DFT results

formula; space group; theory; states at the Fermi level [per eV per atom]
ZrPtSb; Pnma; DFT-r2SCAN; 0.69
La2Pt6GeB; No. 107; DFT-r2SCAN; 0.42